DFT results

Task: estimate the r2SCAN+U result for K18Ni10Sn11O40 (P1) (remark: the magnetic order is undecided).
Answer: net magnetic moment 4.00 μB per formula unit

Q: What does MS1 give for Fe3RhPd2 (Cmmm)?
A: The net magnetic moment is 10.53 μB per formula unit.

Q: What does r2SCAN+U give for trigonal BaFeO3 (No. 164)?
A: The net magnetic moment is 0.33 μB per formula unit.

Q: What does LDA+SOC give for tetragonal FeAlSn (No. 107) (remark: other calculations of this phase find no net moment)?
A: The net magnetic moment is 0.97 μB per formula unit.

Task: estimate the HSE06 hybrid DFT result for monoclinic LiCa5V3O9 (No. 12) (remark: the magnetic order is undecided).
Answer: net magnetic moment 0.00 μB per formula unit

Task: estimate the DFT (PBEsol) result for orthorhombic FeCoPt2 (No. 47) (remark: another spin order may be lower).
Answer: net magnetic moment 5.51 μB per formula unit

Task: estimate the r2SCAN meta-GGA result for cubic Ba2LaRhO6 (No. 225).
Answer: net magnetic moment 2.0 μB per formula unit

Q: What does r2SCAN meta-GGA give for triclinic Li5Ni2Co3O10 (No. 2) (remark: the magnetic order is undecided)?
A: The net magnetic moment is 0.00 μB per formula unit.

Task: estimate the r2SCAN+rVV10 result for tetragonal NaSn4Se5 (No. 87).
Answer: net magnetic moment 0.00 μB per formula unit

Q: What does r2SCAN meta-GGA give for rhombohedral AgIrF6 (No. 148)?
A: The net magnetic moment is 0.00 μB per formula unit.

Task: estimate the r2SCAN+rVV10 result for monoclinic Bi3AsSe2 (No. 15).
Answer: net magnetic moment 0.00 μB per formula unit

Q: What does r2SCAN meta-GGA give for α-Sr2V2O7 (P-1)?
A: The net magnetic moment is 0.00 μB per formula unit.

Q: What does DFT (PBEsol) give for cubic Mn6FeGaC2 (No. 225) (remark: another spin order may be lower)?
A: The net magnetic moment is 14.67 μB per formula unit.

Task: estimate the DFT (PBE) result for monoclinic perovskite BiMnO3 (No. 15).
Answer: net magnetic moment 4.0 μB per formula unit

Task: estimate the r2SCAN meta-GGA result for ThOs2Ge2 (I4/mmm).
Answer: net magnetic moment 0.00 μB per formula unit

Q: What does HSEsol give for cubic Tl2PtCl6 (No. 225)?
A: The net magnetic moment is 0.00 μB per formula unit.

Task: estimate the HISS result for Mn5In2Al (I4/mmm) (remark: another spin order may be lower).
Answer: net magnetic moment 18.60 μB per formula unit

Q: What does r2SCAN+rVV10 give for tetragonal NaTl5Ag4S10 (No. 82)?
A: The net magnetic moment is 0.00 μB per formula unit.

Q: What does HSE06 hybrid DFT give for orthorhombic CsSrTaO4 (No. 63)?
A: The net magnetic moment is 0.00 μB per formula unit.

Task: estimate the r2SCAN meta-GGA result for orthorhombic CeIr (No. 63).
Answer: net magnetic moment 0.00 μB per formula unit

Task: estimate the vdW-DF3-opt2 result for tetragonal BiOI (P4/nmm).
Answer: net magnetic moment 0.00 μB per formula unit

Task: estimate the r2SCAN meta-GGA result for Ca7Zn8Os(CO3)16 (R-3).
Answer: net magnetic moment 0.00 μB per formula unit

Task: estimate the r2SCAN meta-GGA result for orthorhombic NaCrP2S6 (No. 43).
Answer: net magnetic moment 3.0 μB per formula unit

Q: What does r2SCAN meta-GGA give for Ba2Mn2NiZn4Ge3As2 (I4/mmm)?
A: The net magnetic moment is 0.00 μB per formula unit.

Q: What does DFT (PBEsol) give for cubic NiPt2 (No. 225) (remark: another spin order may be lower)?
A: The net magnetic moment is 1.61 μB per formula unit.

Q: What does PBEsol+SOC give for tetragonal MnAu4 (No. 87)?
A: The net magnetic moment is 4.12 μB per formula unit.

Q: What does r2SCANh give for monoclinic Be2Ge2AsP3 (No. 5)?
A: The net magnetic moment is 0.00 μB per formula unit.

Task: estimate the MS2 result for VRhSb (F-43m) (remark: other calculations of this phase find no net moment).
Answer: net magnetic moment 1.00 μB per formula unit

Q: What does r2SCAN meta-GGA give for monoclinic KBr2Cl (No. 11)?
A: The net magnetic moment is 0.00 μB per formula unit.

Task: estimate the HSE06 hybrid DFT result for orthorhombic KCuThS3 (No. 63).
Answer: net magnetic moment 0.00 μB per formula unit

Q: What does r2SCAN+D4 give for ZrSeS (P3m1)?
A: The net magnetic moment is 0.00 μB per formula unit.

Task: estimate the r2SCAN meta-GGA result for tetragonal YScGa (No. 139).
Answer: net magnetic moment 0.00 μB per formula unit